crystal  space group  functional  result
Nb2CS2  R-3m  r2SCAN+D3  unit cell volume (hexagonal axes, 15 atoms) 235.8 Å³
NiSeS  Pc  r2SCAN+rVV10  unit cell volume (6 atoms) 105.9 Å³